First-principles data

[r²SCAN] VWRh6 (P4/mmm): CIELAB lightness = 88, a* (CIELAB colour) = -2, CIELAB yellow-blue coordinate b* = 0.00, CIELAB chroma = 2
[HSE06] BNbO4 (I41/amd): theoretical direct band gap = 4.268 eV
[r²SCAN] Zr4Ru7P6 (Im-3m, cubic): average Zr Bader charge = 1.80 e, average Ru Bader charge = -0.37 e, average P Bader charge = -0.77 e
[r²SCAN] Sr3CuRhO6 (C2/c): hull distance = 0.0 meV per atom, crystal binding energy relative to isolated atoms = 5.02 eV atom⁻¹, theoretical density = 5.82 g/cm3